Task: estimate the r²SCAN result for CuAu14Sb (space group Amm2).
Answer: unit cell volume (Z = 2) 564.2 Å³

Q: What does r²SCAN give for NbPd2Au2 (space group C2/m)?
A: The unit cell volume (Z = 2) is 161.7 Å³.

Q: What does PBEsol give for Sr2Cu2O5 (space group Pmma)?
A: The unit cell volume (18 atoms) is 222.1 Å³ and the volume per atom is 12.34 Å³.

Task: estimate the r²SCAN+U result for Ba2PaMoO6 (space group Fm-3m).
Answer: unit cell volume (Z = 4) 628.4 Å³ and volume per atom 15.71 Å³

Task: estimate the PBEsol result for GaAlN2 (space group P3m1).
Answer: unit cell volume (4 atoms) 43.77 Å³

Q: What does r²SCAN give for SrAu2Ge2 (space group I4/mmm)?
A: The unit cell volume (10 atoms) is 214.5 Å³.

Task: estimate the PBE result for LaAl2As2 (space group P-3m1).
Answer: unit cell volume (Z = 1) 115.9 Å³

Q: What does MACE-MPA-0 (machine-learned potential) give for MnAl2Sn (space group P63/mmc)?
A: The unit cell volume (8 atoms) is 134.4 Å³.

Task: estimate the r²SCAN result for LaFeSb3 (space group Pbcm).
Answer: unit cell volume 511.0 Å³ and number of atoms in the cell 20

Q: What does SevenNet-0+D3(BJ) (machine-learned potential) give for AgCuGa2O4 (space group P-6m2)?
A: The unit cell volume (Z = 1) is 93.25 Å³.

Q: What does SevenNet-0 (machine-learned potential) give for Lu2CuN3 (space group Immm)?
A: The unit cell volume (Z = 2) is 142.7 Å³ and the volume per atom is 11.89 Å³.

Task: estimate the LDA result for As2Sb2Se3Te3 (space group P2/m).
Answer: unit cell volume 268.9 Å³ and number of formula units Z 1

Task: estimate the BLYP result for TiTa3Nb2N6 (space group R32).
Answer: unit cell volume (hexagonal axes, 36 atoms) 396.1 Å³ and volume per atom 11.00 Å³

Task: estimate the HSE06 result for La3PAs2 (space group Immm).
Answer: unit cell volume 346.7 Å³ and number of formula units Z 2

Task: estimate the r²SCAN result for VOF3 (space group I-4).
Answer: unit cell volume 533.2 Å³ and number of formula units Z 8

Task: estimate the PBE+D3 result for ordered Ge0.875Si0.125 (space group Cm).
Answer: unit cell volume (16 atoms) 373.4 Å³ and volume per atom 23.34 Å³

Task: estimate the r²SCAN+rVV10 result for ordered W0.25Mo0.75O3 (space group Pm).
Answer: unit cell volume 197.1 Å³ and number of atoms in the cell 16

Task: estimate the EAM (force field) result for AgPtCu2 (space group P2/c).
Answer: unit cell volume 109.5 Å³ and number of atoms in the cell 8

Q: What does PBEsol give for KScS2 (space group R-3m)?
A: The unit cell volume (hexagonal axes, Z = 3) is 267.2 Å³ and the volume per atom is 22.26 Å³.

Task: estimate the r²SCAN result for Fe6AlSi (space group P4/mmm).
Answer: unit cell volume (Z = 1) 94.40 Å³

Q: What does LDA give for SrPtZn (space group Pnma)?
A: The unit cell volume is 244.3 Å³, the number of formula units Z is 4 and the volume per atom is 20.36 Å³.

Task: estimate the PET-MAD-S 1.6 (machine-learned potential) result for B3AlP2Sb2 (space group Amm2).
Answer: unit cell volume (Z = 2) 267.2 Å³ and volume per atom 16.70 Å³

Task: estimate the r²SCAN result for Na5Al3F14 (space group P4/mnc).
Answer: unit cell volume 505.1 Å³, number of atoms in the cell 44 and volume per atom 11.48 Å³

Q: What does rSCAN give for Ta6PdSb (space group Pm-3)?
A: The unit cell volume is 142.9 Å³ and the number of formula units Z is 1.